Computed values

monoclinic Ag7 Bi3 in C2/m, monoclinic was studied in SevenNet-0 (machine-learned potential), where its shear modulus (Hill average) equals 4.28 GPa, its Young's modulus (Hill average) equals 12.48 GPa, its Poisson's ratio (Hill average) equals 0.459, its longitudinal speed of sound in a polycrystal equals 2.341 km/s, its transverse speed of sound in a polycrystal equals 0.646 km/s and its elastic Debye temperature equals 77.86 K.
Within r²SCAN shifted to the HSE06 gap, orthorhombic C1 O4 Sn2 in P2₁2₁2₁, orthorhombic is found to have a refractive index at 589 nm (along a) of 2.13, a refractive index at 589 nm (along b) of 2.14 and a refractive index at 589 nm (along c) of 1.98.
Ti3Mn4Al in P4/mmm was studied in r2SCAN meta-GGA, where its density equals 5.65 g/cm³, its cohesive energy equals 4.02 eV/atom and its states at Fermi level equals 0.94 per eV per atom.
Within r2SCAN meta-GGA, TiTaMo2 in Fm-3m is found to have a colour CIELAB (L*) of 76, a colour CIELAB (a*) of 1, a colour CIELAB (b*) of -1 and a colour CIELAB (C*) of 2.
Within r2SCAN meta-GGA, Sr2Pt2O7 in Fd-3m is found to have an absorption of a small sphere in water (400 to 700 nm) of 6.3 μm²/μm³ and an absorption of a small sphere in water (700 to 1350 nm) of 10 μm²/μm³.
the rhombohedral Fe3 Ga2 (10-11) surface in R-3m, rhombohedral (film 10.1 angstroms in thickness) was studied in HSE06 hybrid DFT, where its magnetic moment equals 1.63 μB per atom.
Within DFT (PBEsol), the neutral aluminum self-interstitial (Alᵢ) in tetragonal Al4 Co1 Fe2 in I4/mmm, tetragonal (28-atom cell, chemical potentials of the pure elements) is found to have a formation energy of -1.11 eV.
orthorhombic N2 Na2 Si1 in Ibam, orthorhombic was studied in r2SCAN meta-GGA, where its field gradient Vzz (N) equals 1.96 ×10²¹ V/m², its field gradient's asymmetry (N) equals 0.36, its quadrupole coupling size (N) equals 0.967 MHz and its highest NQR line (N) equals 0.811 MHz.
monoclinic Fe1 Ga1 O6 Sb1 in C2/c, monoclinic was studied in HSE06 hybrid DFT, where its sizes of the largest moments within atomic spheres (Fe) equals 4.07 μB and its sizes of the largest moments within atomic spheres (O) equals 0.50 μB.
Within r2SCAN meta-GGA, VMnNi2 in P4/mmm is found to have a permittivity at 633 nm (ε1) of 4.2 and a permittivity at 633 nm (ε2) of 44.
cubic Pd3 Se4 in Fd-3m, cubic was studied in r2SCAN meta-GGA, where its bulk modulus equals 96 GPa.
tetragonal As1 La1 O1 Ru1 in P4/nmm, tetragonal was studied in r2SCAN meta-GGA, where its shear modulus equals 50.4 GPa, its Young's modulus equals 130 GPa, its Poisson ratio equals 0.29, its density equals 7.54 g/cm³, its hydrostatic bulk modulus equals 99.7 GPa and its universal anisotropy index equals 0.71.
Within r2SCAN meta-GGA, trigonal Bi1 I1 Ni1 O6 in P-31c, trigonal is found to have a mean Bader charge (Bi) of 2.14 e, a mean Bader charge (Ni) of 1.34 e, a mean Bader charge (I) of 3.59 e and a mean Bader charge (O) of -1.18 e.
Within r²SCAN+rVV10, PbPaTe in I4/mmm is found to have a density of 10.85 g/cm³, an energy above competing phases of -47 meV/atom and a cohesive energy of 4.80 eV/atom.
Within r2SCAN meta-GGA, the tetragonal Fe2 Ir4 Mg1 Sc1 (112) surface in P4/mmm, tetragonal is found to have a work function of 4.49 eV.
Within DFT-LDA, Ba3As2 in P-3m1 is found to have a highest zone-centre vibration of the computed cell of 139.6 cm⁻¹.